Computed values

[r2SCAN+rVV10] Sb2Te3 monolayer contacted by Ag(111): Wad (unrelaxed) = 0.833 J m⁻², interface distance d = 2.64 angstrom, contact work function = 4.60 eV, E_vac(with sheet) − E_vac(without sheet) = -0.355 eV
[r2SCAN+rVV10] monolayer HfS2 on Pt(100) (remark: the sheet didn't stay whole): Wad (unrelaxed) = 1.86 J m⁻², interface distance d = 2.12 angstrom, contact work function = 5.82 eV, E_vac(with sheet) − E_vac(without sheet) = -0.565 eV